DFT results

Mg6Se5O in P31m; r²SCAN; formation energy: -1.65 eV/atom